DFT results

* tetragonal NaSrBiI2 in P4/nmm: DFT (r2SCAN) lowest of the three principal plasma energies 0.01 eV, total solar absorptance of a smooth, flat surface 51 %, plasmonic quality factor −ε_1/ε_2 at 1064 nm 6.37, reflectance at 1064 nm 68 %, reflectivity difference ΔR between polarisations at λ = 1064 nm 77 points